Simulation summary

| compound | space group | method | volume of the conventional unit cell (10 atoms) [Å³] |
|---|---|---|---|
| tetragonal Ba2CuAu3Ga4 | P-4m2 | r²SCAN | 222.8 |